With r2SCAN+rVV10, we obtain for K₄Au₂SbAs in Amm2, no. 38 a formation enthalpy of -0.59 eV per atom.

Calculations on Cu₂MoSe₄ in I4̄2m, no. 121 with r2SCAN+rVV10 yield a convex hull distance ΔE_hull of 37 meV per atom, a cohesive energy E_c of 3.98 eV per atom and a ρ of 5.51 g/cm³.

Calculations on the Bi₂Se₃ (101) surface in P2₁/m, no. 11 (Bi₂Se₃-terminated, with Bi₂Se₃ beneath, from the bulk band edges) with HSE yield a conduction band minimum below the vacuum level of 4.27 eV.

With r²SCAN, we obtain for TiAgAl₆ in P6̄m2, no. 187 a hyperbolic window width of 0.00 eV and a mean imaginary part of the interband dielectric function from 800 to 2500 nm of 53.

Calculations on a-Si₀.₅₆Al₀.₂₂Zr₀.₂₂O₁.₃₃N₀.₃₇ with r2SCAN+rVV10 (remark: a learned potential made the glass; this method failed its lab check; its conductivities tend to be low) yield an Allen–Feldman thermal conductivity κ_AF at 300 K of 0.922 W/m-K and a thermal diffusivity at 300 K of 0.438 mm²/s.

Calculations on CuSnAs in P3m1, no. 156 with r²SCAN yield a mean net atomic charge of Cu from Bader analysis of -0.01 e, a mean net atomic charge of Sn from Bader analysis of 0.58 e and a mean net atomic charge of As from Bader analysis of -0.58 e.

Calculations on MgZrRhAl in F4̄3m, no. 216 with r²SCAN (remark: without LO-TO splitting) yield a maximum zone-center phonon frequency (no LO-TO splitting) of 337 1/cm.

With r²SCAN, we obtain for Sr₂PaVS₆ in P2₁/c, no. 14 a conduction-band density-of-states effective mass of 7.8 mₑ, a conduction band effective density of states N_c at 300 K of 5.4e+20 cm⁻³, an E(next same-spin CB) − E(lowest CB) of 0.00 eV, an energy of the opposite-spin conduction band minimum above the CBM of 0.78 eV, an effective mass of holes of 2.5 mₑ and a m*_DOS,h of 2.8 mₑ.

With r²SCAN, we obtain for rock salt PbSe in Fm3̄m, no. 225 a root mean square displacement (RMSD) of selenium atoms along a single axis at 0 K of 4.6 pm, a root mean square displacement (RMSD) of selenium atoms along a single axis at 300 K of 10.5 pm, a root mean square displacement (RMSD) of lead atoms along a single axis at 0 K of 4.0 pm and a root mean square displacement (RMSD) of lead atoms along a single axis at 300 K of 12.2 pm.

Calculations on Na₃CoO₂ in P4₂/mnm, no. 136 with r²SCAN yield a root-mean-square displacement of sodium along the c axis at 298 K of 0.154 Å, a r.m.s. amplitude of thermal vibration of Na transverse to the c-axis at T = 298 K of 0.145 Å, a root-mean-square displacement of cobalt along the c axis at 298 K of 0.104 Å, a r.m.s. amplitude of thermal vibration of Co transverse to the c-axis at T = 298 K of 0.106 Å, a root-mean-square displacement of oxygen along the c axis at 298 K of 0.117 Å and a r.m.s. amplitude of thermal vibration of O transverse to the c-axis at T = 298 K of 0.115 Å.

With r2SCAN+U, we obtain for CeUCl₆ in P6̄, no. 174 a Ce 5d electron count per atom (filled states) of 1.5, a Ce 4f electron count per atom (filled states) of 1.2, a Ce 4f-band center vs. VBM (occupied states) of -1.36 eV, a U 6d electron count per atom (filled states) of 1.6, a U 5f electron count per atom (filled states) of 3.2 and a U 5f-band center vs. VBM (occupied states) of -0.13 eV.

With r2SCAN+rVV10, we obtain for a-In₂O₃-SnO₂-GeO₂-SiO₂ (26.6 mol% In₂O₃, 22.8 mol% GeO₂ and 16.5 mol% SiO₂, balance SnO₂) (remark: a learned potential made the glass) an electronic dielectric constant of 3.89 and a zero-frequency dielectric constant of 13.7.

Calculations on Sc₄Rh₅Ga in P4/mmm, no. 123 with r²SCAN yield a formation enthalpy of -1.01 eV per atom.

Calculations on BiNpN in P4/nmm, no. 129 with r²SCAN yield a site-projected magnetic moment of Np of 2.83 μB and a site-projected magnetic moment of N of -0.21 μB.

With MACE-MPA-0 (machine-learned potential), we obtain for Ti₂TaAl in P4/mmm, no. 123 an isotropic shear modulus μ (Hill approximation) of 36.23 GPa, a modulus of elasticity (Hill average) of 99.30 GPa, an elastic stiffness coefficient c11 of 137.4 GPa, an elastic stiffness coefficient c12 of 132.8 GPa, an elastic stiffness coefficient c13 of 100.4 GPa and an elastic stiffness coefficient c33 of 213.0 GPa.

Calculations on Rb₂Pt₃NpS₆ in Fmmm, no. 69 with HSE yield a calculated band-gap energy of 2.06 eV.

Calculations on Sr₂TiWN₄ in P4mm, no. 99 with r²SCAN yield an optical transmission window width above the lowest-energy plasmon of 0.00 eV, a spectral width of the hyperbolic region of 0.65 eV, a C*_ab of 29, a L* of 61, an a* of 1 and a CIE 1976 colour parameter b* of 29.

With r2SCAN with HSE06 band edges, we obtain for interstitial H in Cu2ZnSiTeS3 in Cm (in the growth that favours it most) a formation energy with the Fermi level at midgap of 1.42 eV.

Calculations on MgPt₂ in C2/m, no. 12 with r²SCAN yield a stiffness coefficient c46 of 12.5 GPa.

With r²SCAN, we obtain for Na₂HfAs₂ in P3̄m1, no. 164 an average volume per atom of 22.7 Å^3/atom.

With r²SCAN, we obtain for SiAsN₃ in P2₁, no. 4 a shear modulus of elasticity of 90 GPa and a modulus of elasticity in tension of 215 GPa.

Calculations on Zr6CuSb2 in P-62m with r²SCAN yield an ε′(633 nm) of 5.6 and an imaginary part of the dielectric constant at a wavelength of 633 nm of 21.

Calculations on Nb₂Se₅ in C2/m, no. 12 with r2SCAN+rVV10 yield a ρ of 6.02 g/cm³, an energy above the lowest-energy combination of other phases of 11 meV per atom, a cohesive energy E_c of 4.74 eV per atom and a N(E_F) of 0.21 per eV per atom.

Calculations on a neutral N vacancy in SrScSi₄N₇ in P6₃mc, no. 186 (site 6c at 0.49 0.51 0.74, N-rich) with r²SCAN yield an unrelaxed defect formation energy of 5.02 eV and a variation of the total magnetic moment of 1 μB.

Calculations on C₂H₁₂ClNNa₂O₈P₂ in P2₁/m, no. 11 with HSE yield a calculated band-gap energy of 6.98 eV.

With r2SCAN+rVV10, we obtain for Mg₂Ge₂Se₃Te₃ in Cm, no. 8 (+1% biaxial strain in the (001) plane) a lattice parameter a of 17.32 Å, a lattice constant b of 4.111 Å, a length of lattice vector c of 7.564 Å, a ρ of 5.030 g/cm³, an average nearest-neighbor distance ⟨d_NN⟩ of 2.646 Å and a min. Se–1NN distance of 2.582 Å.

Calculations on Ta₂Ru₃Sn₂ in R3m, no. 160 (at 600 K) with r²SCAN yield a cubic anharmonic force as a percentage of the harmonic force at classical thermal displacements of 17, a % of heat-carrying phonon scattering from 4ph processes of 5 and a coherence contribution to lattice thermal conductivity in percent of 4.

With PET-MAD-S 1.6 (machine-learned potential), we obtain for Mg4LaGa3 in P4/mmm a min. optical phonon freq. at Γ (imag. as negative) of 67.99 1/cm.

Calculations on V₃Ge₅ in Pnna, no. 52 with r²SCAN yield a V-3d N(E_F) per eV per V atom of 0.83, a Ge-4s N(E_F) per eV per Ge atom of 0.010 and a Ge-4p N(E_F) per eV per Ge atom of 0.13.

Calculations on BaSr₂VF₈ in P2/m, no. 10 with r2SCAN+U yield a stiffness coefficient c46 of 1.6 GPa.

Calculations on VPd₆Zn in P4/mmm, no. 123 with r²SCAN yield an average volume per atom of 14.5 Å^3/atom.

With r2SCAN with HSE06 band edges, we obtain for a Cl substitutional on O in Ag₂SeO₃ in P2₁/c, no. 14 (site 4e at 0.27 0.53 0.31, in equilibrium with the phases into which the crystal would decompose) a defect formation energy of the +1 charge state for E_F at the valence band edge of -0.25 eV, a defect formation energy of the 0 charge state for E_F at the valence band edge of 1.44 eV and a defect formation energy of the -1 charge state for E_F at the valence band edge of 3.59 eV.